First-principles data

As3Cu2Mg2PY2 (space group Cm)
functional: HSE06
cell volume V: 405.1 Å³
number of atoms in the cell: 20

L1₁-ordered CuPt
functional: MEAM (force field)
volume of the unit cell (hexagonal axes): 82.91 Å³
number of formula units Z: 3